- AlSi2O6H (#2): r2SCAN+rVV10 ρ 2.88 g/cm³, energy above the convex hull of competing phases 4 meV atom⁻¹, cohesive energy of the solid 6.13 eV per atom [experiment: density 2.8 g/cm³ (pyrophyllite)]
- anti-CdI2-type ditantalum carbide: DFT (PBEsol) ρ0λ along c 19.91 10⁻¹⁶ Ω m²
- W2N3 (ditungsten trinitride) (#139): DFT (PBE) modulus of elasticity in shear 133 GPa, Young's modulus (Y) 347 GPa
- CrLa2O4 (#139): r2SCAN+U total magnetic moment per atom 0.00 μ_B/atom
- Na3Al7P8 (P-3m1): r2SCAN+rVV10 ρ 2.41 g/cm³, cohesive energy of the solid 3.75 eV per atom
- 3R-RhAgO2: HSE06 hybrid DFT theoretical lowest direct bandgap 2.45 eV
- ThBiEuO5 (#129): r2SCAN+rVV10 (remark: the magnetic order is undecided) maximum atomic magnetic moment μ_max 5.94 Bohr magnetons, magnetisation μ0M 0.57 T, absolute value of the spin polarization at EF 85 %, lowest energy among non-FM spin configurations, referenced to FM 1 meV per magnetic atom
- Li2CaThSe4 (Pm): rev-vdW-DF2 ρ 4.71 g/cm³, energy above the convex hull of competing phases 58 meV atom⁻¹